Crystal, Space group, Method, Remark, Result
monoclinic Rb2Cd3SnAs4, "Cm, monoclinic", r2SCAN+rVV10, -, width of the hyperbolic range of photon energy 0.00 eV; chroma C* 6; lightness L* 62; redness a* 2; yellowness b* -5; share of sunlight that a flat surface absorbs 70 %
SnSi2Ge3, Cm, HSE06@PBE, -, theoretical widest gap near the Fermi level 0.774 eV; theoretical gap between filled and empty levels 0.774 eV
tetragonal GaAl3N4, "I-42m, tetragonal", GGA-PBEsol, -, elastic Debye temperature 806.7 K
trigonal B2NP, "P3m1, trigonal", GGA-PBEsol, doubtful: the gap is so narrow that the bands may be crossed or inverted, theoretical smallest direct gap 0.900 eV